{"formula": "Pr4Y11S22", "sg": "No. 12", "xc": "r²SCAN", "energy above the convex hull [meV/atom]": 0.0, "N(EF) [per eV per atom]": 0.07, "bare electronic specific heat coefficient γ [mJ/(mol K²)]": 5.9, "calculated density [g cm⁻³]": 4.18}
{"formula": "Ti3P-type Ta3Si", "xc": "r²SCAN", "energy above the convex hull [meV/atom]": 0.0, "energy of cohesion [eV/atom]": 7.62, "N(EF) [per eV per atom]": 0.49, "bare electronic specific heat coefficient γ [mJ/(mol K²)]": 4.64, "calculated density [g cm⁻³]": 14.13, "formation energy with SOC [eV/atom]": -0.495, "expt.": "density 14.11 g/cm³ (PTi3 type), formation enthalpy -154 kJ/mol (298 K)"}
{"formula": "Ca4IrO6", "sg": "R-3c", "xc": "r²SCAN", "energy above the convex hull [meV/atom]": 30, "energy of cohesion [eV/atom]": 5.55, "N(EF) [per eV per atom]": 0.07, "bare electronic specific heat coefficient γ [mJ/(mol K²)]": 1.9, "calculated density [g cm⁻³]": 5.32, "formation energy with SOC [eV/atom]": -2.609}
{"formula": "Mg2NbPt3", "sg": "P4/mmm", "xc": "r²SCAN", "energy above the convex hull [meV/atom]": 18, "energy of cohesion [eV/atom]": 5.31, "N(EF) [per eV per atom]": 0.40, "bare electronic specific heat coefficient γ [mJ/(mol K²)]": 5.64, "calculated density [g cm⁻³]": 12.81, "formation energy with SOC [eV/atom]": -0.800}